Simulation summary

r2SCAN+rVV10 run on AlCsP2S7 (C2) finished: mean Bader basin volume V_Bader of Cs = 37.2 Å3, mean Bader basin volume V_Bader of Al = 4.7 Å3, mean Bader basin volume V_Bader of P = 10.2 Å3, mean Bader basin volume V_Bader of S = 30.0 Å3
r2SCAN+rVV10 run on Na2UTiTe4 (P2/m) finished: computed band gap of the insulating spin channel = 1.55 eV
PBEsol+DMFT run on Zr4FeCo (I422) finished: computed E_gap = 0.00 eV
r2SCAN+U run on CsFeMo2O8 (P-3m1) finished: Cs 5p electron count per atom (filled states) = 6.0, Cs 5p-band center vs. VBM (occupied states) = -5.47 eV, Fe 3d electron count per atom (filled states) = 5.5, Fe 3d-band center vs. VBM (occupied states) = -5.41 eV, Mo 4d electron count per atom (filled states) = 3.4, Mo 4d-band center vs. VBM (occupied states) = -3.41 eV
DFT (r2SCAN) run on Ca2Pt3Ge2 (C2/m) finished: elastic constant C46 = 0.1 GPa
DFT (r2SCAN) run on F13H8K3Mg7NaRb3 (Pmm2) finished: computed Eg^dir = 4.62 eV
DFT (r2SCAN) run on Al4Si9Sr7 (Fmm2) finished: worst-axis resistivity scaling figure of merit ρ0 × λ = 105 ×10⁻¹⁶ Ω m²
HSE06+SOC run on defect chalcopyrite ZnGa2Te4 (I-4) finished: Seebeck coefficient at zero doping and T = 900 K = -145 μV/K